First-principles data

Compound & Space group & Method & Remark & Result \\
\hline
MgMn$_{2}$Se$_{2}$Te & Imm2 & HSE & not the ground state & lowest zone-center optical phonon frequency (negative if imaginary) 56.79 cm-1 \\
La2RuGe2 & C2/m & r²SCAN & - & ρλ product along the least favorable axis 39.4 ×10⁻¹⁶ Ω m²; degree of transport spin polarisation 34 % \\
Mo3S2Te4 & P3m1 & LDA & - & calculated band gap 0.00 eV \\
Li$_{2}$Ba$_{2}$CeS$_{5}$ & C2/m & r2SCAN shifted to the HSE06 gap & - & n(589 nm) at 17° from the a axis 2.30; n (E ∥ b, λ = 589 nm) 2.46; refractive index n for 589 nm light polarised at 45° to the c axis 2.54 \\